r²SCAN predicts that AuPt3Sc4 [Im-3m] has a magnetic moment per formula unit of 0.00 μB. vdW-DF predicts that PtMoSe4 [Cmmm] (remark: another spin order may be lower) has a net magnetic moment of 0.75 μB per formula unit. PBEsol gives Fe9Ge [C2/m] a net moment per formula unit of 19.90 μB. PBE predicts that lithium rhenate(VII) [P6_422] has a net moment of 0.00 μB/formula unit. vdW-DF3-opt2 gives Ge2SbTe2 [P1] a total spin moment per formula unit of 0.00 μB. r²SCAN gives CuMnCa2Si2 [P4/nmm] a magnetic moment per formula unit of 0.00 μB. BLYP+U gives PtNi3O6 [R3] a total magnetic moment of 0.07 μB per formula unit. r²SCAN gives cubic Ca3AsN a total magnetic moment per formula unit of 0.00 μB. r2SCAN+U gives SrCaV2O6 [Pmc21] a total magnetic moment per formula unit of 0.00 μB. r²SCAN gives Al3Fe5 [Cmmm] (remark: doubtful: it relaxed to a cell whose proportions differ from the given one's by over 8%) a total magnetic moment per formula unit of 12.05 μB. r²SCAN predicts that RhPdMnHf [F-43m] (remark: another spin order may be lower) has a magnetic moment per formula unit of 4.66 μB. PBE gives BeFe3V3B2 [P-62m] a total spin moment of 0.33 μB per formula unit.